Simulation summary

Task: estimate the r2SCAN meta-GGA result for Mg3TcN4 (P-1).
Answer: theoretical density 4.67 g cm⁻³, cohesive energy 4.49 eV/atom and DOS at EF 0.124 per eV per atom

Task: estimate the HSE06 with spin–orbit coupling result for n-type carriers in Mg2HgTe3 (Cc).
Answer: S (300 K, doping 1e+18 cm⁻³) -260 μV K⁻¹, S (300 K, doping 1e+19 cm⁻³) -99 μV K⁻¹ and S (300 K, doping 1e+20 cm⁻³) -28 μV K⁻¹

Task: estimate the r2SCAN meta-GGA result for MgRhAl11 (C2/m).
Answer: volume-normalised absorption cross-section of a small spherical particle in water over 400–700 nm 6.8 μm²/μm³ and volume-normalised absorption cross-section of a small spherical particle in water over 700–1350 nm 1.8 μm²/μm³

Task: estimate the HSE06+BSE result for low cristobalite (SiO2) (under biaxial strain of +1% in the (100) plane).
Answer: binding energy of the lowest zero-momentum exciton 1.346 eV and n at 589 nm including e–h interaction 1.536
When unstrained SiO2 (low (α) cristobalite, P41212) is measured, the refractive index is 1.48 (at 589 nm, mean index). When unstrained SiO2 (α-quartz, P3121) is measured, the exciton binding energy is 0.6 eV (single crystal, approximate, absorption edge minus first exciton peak).